Calculated properties

Within vdW-DF3-opt1, As1 Se2 Tl1 (R3m) is found to have a cell volume (hexagonal axes) of 303.7 Å³ and a number of formula units Z of 3.
KGaAs (P4/nmm) was studied in r2SCAN, where its cell volume equals 162.8 Å³ and its number of atoms in the cell equals 6.
Within r2SCAN, Cd2 Hg1 Pb1 S1 Te3 (Pm) is found to have a cell volume (Z = 1) of 283.9 Å³ and a volume per atom of 35.49 Å³.
Nb2 V1 (I4/mmm) was studied in HSE06, where its cell volume equals 97.74 Å³ and its number of atoms in the cell equals 6.
sodium (Im-3m) was studied in r2SCAN, where its cell volume equals 75.00 Å³ and its number of atoms in the cell equals 2.
Within PBEsol+D3(BJ), C2H6N10S2 (P-1) is found to have a cell volume of 203.8 Å³ and a number of atoms in the cell of 20.
Within r2SCAN+U+rVV10, NiHPO4·H2O (Cc) is found to have a cell volume of 398.4 Å³, a number of atoms in the cell of 40 and a volume per atom of 9.960 Å³.
Within r2SCAN+D3(BJ)-ATM, Ag2 Rh5 (I4/mmm) is found to have a cell volume (Z = 2) of 203.9 Å³.
Within vdW-DF-cx, Hf3 S1 Se4 Te1 (Cm) is found to have a cell volume of 455.8 Å³ and a number of formula units Z of 2.
K2PdF4 (C2/m) was studied in LDA (remark: doubtful: it relaxed to a cell whose proportions differ from the given one's by over 8%), where its cell volume equals 220.1 Å³ and its number of atoms in the cell equals 14.
hcp scandium (P63/mmc) was studied in SCAN, where its cell volume (2 atoms) equals 49.92 Å³ and its volume per atom equals 24.96 Å³.
Within PET-OMAD-S (machine-learned potential), Ba1 S6 Sr1 Ti2 (P-6m2) is found to have a cell volume of 213.6 Å³ and a number of formula units Z of 1.
Au1 P3 Si3 (R3m) was studied in r2SCAN+rVV10, where its cell volume (hexagonal axes) equals 419.8 Å³, its number of atoms in the cell equals 21 and its volume per atom equals 19.99 Å³.
Within PET-OMAD-S (machine-learned potential), B2 YZn (Pm-3m) is found to have a cell volume (2 atoms) of 43.65 Å³.
Co2 Mn1 Sn1 (P4/mmm) was studied in r2SCAN, where its cell volume (4 atoms) equals 53.16 Å³.
Within r2SCAN, manganese (I-43m) is found to have a cell volume (58 atoms) of 829.4 Å³.